Calculations on hexagonal NaNi<sub>4</sub>(CO<sub>3</sub>)<sub>3</sub>(OH)<sub>3</sub>·3H<sub>2</sub>O (space group P6<sub>3</sub>, #173) with r²SCAN+U+rVV10 yield a B/G of 1.83, a longitudinal elastic wave velocity (v<sub>l</sub>) of 6.11 km s⁻¹, a v<sub>t</sub> of 3.44 km s⁻¹, an average sound velocity of 3.82 km s⁻¹, a characteristic Debye temperature Θ of 555 K and a minimum lattice contribution to the thermal conductivity of 1.7 W/mK.

With DFT (r2SCAN), we obtain for Zr2CoIr3Si4 (space group P-4m2) a Co quadrupolar coupling constant C<sub>Q</sub> (absolute value) of 31.7 MHz and a highest-frequency Co NQR line of 6.80 MHz.